Computed values

crystal & space group & functional & valence-band hole effective mass within the ab plane [mₑ] & c-axis hole effective mass [mₑ] \\
\hline
Zn2AuInS4 & I-42m & r2SCAN & 0.74 & 1.1 \\